DFT results

r2SCAN meta-GGA run on SrTaGe3 (space group P63/mmc) finished: bulk modulus B0 = 94 GPa
r2SCAN meta-GGA run on MoIr5 (space group P-62m) finished: DOS(EF) = 0.68 per eV per atom
r2SCAN meta-GGA run on W2Ge (space group P21/m) finished: heat of formation = 0.10 eV per atom
r2SCAN meta-GGA run on Na6Sn2S7 (space group C2/c) finished: mean Bader atomic volume of sodium = 10.4 Å³, mean Bader atomic volume of tin = 18.1 Å³, mean Bader atomic volume of sulfur = 38.6 Å³